BaSeS3 (Pnma) | r2SCAN+rVV10 | formation energy per atom -1.0 eV per atom
Na2AuCoO4 (Cm) | hybrid DFT (HSE06) | formation energy per atom -1.1 eV per atom
BaPt4Ga2 (P42/mnm) | DFT (r2SCAN) | formation energy per atom -0.7 eV per atom
NaAg2YCl6 (R-3) | DFT (r2SCAN) | formation energy per atom -1.7 eV per atom
CeB4 (P4/mbm) | DFT (PBE) | formation energy per atom -0.6 eV per atom
Fe2Ni3 (C2/m) | DFT (r2SCAN) | formation energy per atom -0.1 eV per atom
ordered Sn0.5Si0.125Ge0.375 (Pmm2) | DFT (PBEsol) | formation energy per atom 0.1 eV per atom
La2Pd4In3 (Cmce) | DFT (r2SCAN) | formation energy per atom -0.8 eV per atom
NiSe2O5 (Pbcn) | r2SCAN+U | formation energy per atom -1.0 eV per atom
Hf3Sn2C2 (R-3m) | DFT (r2SCAN) | formation energy per atom -0.7 eV per atom
BaLa2MnN4 (Cmcm) | DFT (r2SCAN) | formation energy per atom -1.1 eV per atom
Rb2PbSn2Se4 (C2/m) | hybrid DFT (HSE06) | formation energy per atom -0.8 eV per atom
Ta4MoSi3C8 (P3m1) | hybrid DFT (HSE06) (remark: doubtful: it includes the strain energy of another functional's geometry) | formation energy per atom 0.1 eV per atom
Ba3NiSb2O9 (P-3m1) | DFT (r2SCAN) | formation energy per atom -2.3 eV per atom
C14H15ClO2 (P21) | r2SCAN+rVV10 | formation energy per atom -0.2 eV per atom
K2TiS3 (C2/c) | r2SCAN+rVV10 | formation energy per atom -1.6 eV per atom
YbCl2 (Pbca) | DFT (PBE) | formation energy per atom -2.3 eV per atom [experiment: formation enthalpy = -184.5 kcal/mol (298 K, solution calorimetry)]
C14 HfFe2 (P63/mmc) | DFT (r2SCAN) | formation energy per atom -0.2 eV per atom
C2H13NO12Se2U (P-1) | r2SCAN+rVV10 | formation energy per atom -1.0 eV per atom
Sn2Ge3SSe4 (R3m) | hybrid DFT (HSE06) | formation energy per atom -0.3 eV per atom
TiAuAl (P-62m) | MS-PBEl | formation energy per atom -0.6 eV per atom
BiRhSe (P213) | DFT (r2SCAN) | formation energy per atom -0.5 eV per atom
AuCuAgS2 (Pmmn), 2/2 superlattice | AM05 (remark: doubtful: it includes the strain energy of another functional's geometry) | formation energy per atom 0.0 eV per atom
Li2In2AlGe2As (Imm2) | DFT (r2SCAN) | formation energy per atom -0.4 eV per atom
HfMoNb2Ge2 (I4mm) | DFT (r2SCAN) | formation energy per atom -0.4 eV per atom
Mg2MnHgTe4 (P3m1) | DFT (PBEsol) (remark: not the ground state) | formation energy per atom -0.4 eV per atom
RuZrNbN2 (R3m) | RPA@r2SCAN | formation energy per atom -0.8 eV per atom
1T-TiSe2 (P-3m1) | SCAN | formation energy per atom -1.3 eV per atom
BaPbSnBiO6 (F-43m) | hybrid DFT (HSE06) (remark: doubtful: it includes the strain energy of another functional's geometry) | formation energy per atom -1.5 eV per atom
TcNiSi2 (P21) | DFT (r2SCAN) | formation energy per atom -0.4 eV per atom
LaYZn2As2O2 (P4mm) | DFT (r2SCAN) | formation energy per atom -2.1 eV per atom
Ge2WO5 (P21/c) | r2SCAN+rVV10 | formation energy per atom -1.8 eV per atom